DFT results

At the r2SCAN+rVV10 level, TlGaTe2 (thallium gallium ditelluride) (I4/mcm, #140) shows an ab-plane effective electron mass of 0.21 m_e and an electron mass parallel to the c-axis of 0.16 m_e.
At the r2SCAN+rVV10 level, C12H13Cl3O (P2_1, #4) shows a conduction-band effective mass along b of 1.8 m_e and an electron effective mass along [101] of 15 m_e.
According to r2SCAN, Rb2GdDyO4 (P-3m1, #164) has an ab-plane effective electron mass of 0.67 m_e and an electron mass parallel to the c-axis of 0.93 m_e.
At the r2SCAN level, Ba5(PO4)3F (barium fluoride phosphate) (P6_3/m, #176) shows an ab-plane effective electron mass of 0.56 m_e and an electron mass parallel to the c-axis of 0.50 m_e.
At the r2SCAN+rVV10 level, Rb5O2Br (Cmcm, #63) shows a conduction-band effective mass along b of 0.35 m_e, an electron mass parallel to the c-axis of 0.46 m_e and a m_e* along a of 0.47 m_e.
According to r2SCAN+rVV10, C2H6N8O4 (P-1, #2) has an electron effective mass at 3° from the a axis of 5.3 m_e, an effective electron mass along a direction 14° from [010] of 5.7 m_e and an electron mass 6° off the ab-plane normal of 44 m_e.
According to r2SCAN+rVV10, ordered FrBr0.5Cl3.5 (I4/mmm, #139) has an ab-plane effective electron mass of 0.63 m_e.
According to r2SCAN, Gd3BiRu4O14 (R-3m) has an ab-plane effective electron mass of 2.7 m_e and an electron mass parallel to the c-axis of 1.8 m_e.
According to r2SCAN+rVV10, Ba8AsP3Br4 (R-3m) has an ab-plane effective electron mass of 0.47 m_e and an electron mass parallel to the c-axis of 0.48 m_e.
At the r2SCAN level, Al4TiO8 (C2/m, #12) shows a conduction-band effective mass along b of 0.78 m_e and an electron effective mass at 14° from the a axis of 48 m_e.
At the r2SCAN+rVV10 level, Cs3TmY2S6 (C2/m, #12) shows a m_e* along a of 0.44 m_e, a conduction-band effective mass along b of 0.45 m_e and an effective electron mass along c* of 0.56 m_e.
At the r2SCAN+U level, TiV3O8 (Cc, #9) shows a conduction-band effective mass along b of 2.1 m_e and a m_e* (3° from [001]) of 3.5 m_e.
At the r2SCAN+U level, AgZnCo2F8 (Cmmm, #65) shows an electron mass parallel to the c-axis of 7.7 m_e, a conduction-band effective mass along b of 25 m_e and a m_e* along a of 48 m_e.
According to r2SCAN, ZnSiTeO6 (P-31c) has an ab-plane effective electron mass of 0.33 m_e and an electron mass parallel to the c-axis of 0.48 m_e.
At the r2SCAN level, RhO(OH) (rhodium(III) oxide hydroxide) (Pmn2_1, #31) shows an electron mass parallel to the c-axis of 1.6 m_e, a m_e* along a of 1.8 m_e and a conduction-band effective mass along b of 2.2 m_e.
At the r2SCAN+U+rVV10 level, ordered TiBr0.5Cl1.5 (Pmn2_1, #31) shows a conduction-band effective mass along b of 3.3 m_e, a m_e* along a of 5.3 m_e and an electron mass parallel to the c-axis of 22 m_e.